Simulation summary

Task: estimate the DFT-r2SCAN result for Sc3Ti4 [P6_3/m].
Answer: volume 20.2 A^3/atom

Task: estimate the DFT-r2SCAN result for Tl2SnPbSe3 [Cm] (on the lattice of Tl2SnPbS3).
Answer: lowest zone-center optical phonon frequency (negative if imaginary) 34.67 cm-1